r2SCAN+rVV10 run on Y5CoTe4 (I4/m) finished: energy above hull (E_hull) = 41 meV/atom, cohesive energy per atom = 4.96 eV atom⁻¹, mass density = 5.94 g cm⁻³, E_form (SOC) = -1.279 eV atom⁻¹
r2SCAN run on MoCrMn4 (F-43m) (remark: metallic, and in good metals electrons carry most of the heat) finished: K/G = 1.12, speed of sound (longitudinal) = 5.15 km/s, transverse speed of sound = 3.28 km/s, Debye sound velocity vD = 3.61 km/s, θD = 448 K, minimum phonon thermal conductivity = 1.1 W m⁻¹ K⁻¹
r2SCAN with spin–orbit coupling run on Sr2ScAlS5 (Cmc2_1), holes finished: maximum power factor per unit relaxation time (PF/τ) at room temperature = 6.0 ×10¹⁰ W/(m K² s), maximum power factor per unit relaxation time (PF/τ) at 600 K = 15 ×10¹⁰ W/(m K² s), maximum power factor per unit relaxation time (PF/τ) at 900 K = 24 ×10¹⁰ W/(m K² s)
r2SCAN with spin–orbit coupling run on BiTe2 (C2/m) (remark: The undoped crystal's own electrons and holes change the coefficient by 10 μV/K or more up to 10¹⁹ per cm³ at 300 K, up to 10¹⁹ at 600 K and up to 10²⁰ at 900 K, and the second set's often at heavier doping and lower temperature too. Those values hang on the gap, and on giving electrons and holes the same relaxation time. r2SCAN usually makes a gap too narrow. HSE06 gives these bands a gap of 0.15 eV) finished: undoped thermopower S at room temperature with relaxation time inversely proportional to the DOS = -90 uV/K, undoped thermopower S at 600 K with relaxation time inversely proportional to the DOS = -53 uV/K, undoped thermopower S at 900 K with relaxation time inversely proportional to the DOS = -33 uV/K
r2SCAN+U run on Li4Mn3O7 (P-1) finished: average QTAIM atomic volume of Li = 2.9 Å³, average QTAIM atomic volume of Mn = 7.4 Å³, average QTAIM atomic volume of O = 12.9 Å³
r2SCAN run on ThHfN2 (I41/amd) finished: bulk modulus B0 = 217 GPa
r2SCAN run on Fe5Ga3Ge2 (P4/mmm), without spin polarization finished: calculated band gap = 0.00 eV
r2SCAN run on BaCaAg2Zn2 (P-3m1) finished: absolute value of the nuclear quadrupole coupling constant of zinc = 14.7 MHz, highest zero-field quadrupole resonance frequency of the Zn nuclei = 4.42 MHz
r2SCAN run on ThRu4Sb2As10 (C2/m), (001)-oriented surface (remark: may be polar) finished: surface formation energy = 1.18 J/m²
r2SCAN run on CuIn3Se5 (C222_1), (041)-oriented surface finished: surface formation energy = 0.37 J/m²
r2SCAN+U run on Rb2CeCuF8 (P-1) finished: atomic volume = 16.4 Å³/atom
r2SCAN+rVV10 run on Cs2AgBi (Cmcm) finished: me* (DOS) = 0.25 m0, effective density of states in the conduction band at room temperature = 3.1e+18 per cm³, gap to the next-higher conduction band = 0.15 eV, mh* = 2.7 m0, effective hole mass for density of states calculations = 4.1 m0, Nv at room temperature = 2.1e+20 per cm³